With PBEsol, we obtain for Ti2CoAl2 (I4mm) a unit cell volume (Z = 2) of 142.2 Å³ and a volume per atom of 14.22 Å³.